First-principles data

crystal; space group; functional; formation enthalpy [eV/atom]
AgMnS2; No. 8; r²SCAN; -0.60